Computed values

At the PBE+U level, Li2Cr2Al2O7 (space group P-31c, #163) shows a magnetic moment of 0.00 μB/formula unit.
According to r2SCAN meta-GGA, YZrSn (space group I4/mmm, #139) has a total magnetic moment per formula unit of 1.52 μB.
According to RS-DDH, BeMnS2 (space group I-42d, #122) has a magnetic moment per formula unit of 0.00 μB.
At the r2SCAN+rVV10 level, C6H8O4Se2 (space group P-1, #2) shows a net magnetisation per formula unit of 0.00 μ_B.
At the r2SCAN meta-GGA level, MgCo2F8 (space group I422, #97) shows a net magnetic moment of 0.00 μB/formula unit.
According to r2SCAN meta-GGA, ZrTi4N4 (space group I4/m) has a net moment per formula unit of 0.00 μB.
At the rVV10 level, anti-NiAs-type chromium monohydride shows a magnetic moment of 0.00 μB/formula unit.
At the r2SCAN+rVV10 level, PrSbO4 (space group P2_1/c, #14) (remark: 4f moments left out) shows a net moment per formula unit of 0.00 μB.
At the r2SCAN meta-GGA level, ZrMoNi2Ge4 (space group P4mm, #99) (remark: another spin order may be lower) shows a total moment μ_tot of 0.9 μB per formula unit.
At the LDA (VWN) level, ThFe2 (space group Fd-3m, #227) shows a total moment μ_tot of 3.2 μB per formula unit.
At the r2SCAN+rVV10 level, Mn5Se4Br2 (space group C2, #5) shows a total magnetic moment of 0.00 μB/formula unit.
At the r2SCAN meta-GGA level, Mo5Os4Ir15 (space group C2/m, #12) shows a total moment μ_tot of 0.00 μB per formula unit.
At the r2SCAN meta-GGA level, MgTaMn4 (space group F-43m, #216) shows a total magnetic moment of 0.00 μB per formula unit.
At the DFT-LDA level, TiV2NbO8 (space group Pm) (remark: another spin order may be lower) shows a total magnetic moment of 2.53 μB/formula unit.
At the r2SCAN meta-GGA level, Sr2MnGaS5 (space group P1) shows a total magnetic moment of 0.00 μB per formula unit.
At the r2SCAN+rVV10 level, ZnInSbTe (space group R3m) shows a magnetic moment of 0.00 μB/formula unit.